First-principles data

| formula | symmetry | functional | result |
|---|---|---|---|
| trigonal Se | P3221 | PBE+D3(BJ) | unit cell volume (3 atoms) 73.06 Å³ |
| wurtzite InSb | P63mc | DFT (PBEsol) | conventional cell volume (4 atoms) 138.5 Å³ |
| hexagonal Ni₂Mo₃O₈ | #186 | r²SCAN+U | volume of the unit cell 283.9 Å³; number of formula units Z 2 |
| LaMoN3 | Pm | r2SCAN meta-GGA | unit cell volume 134.9 Å³; number of formula units Z 2 |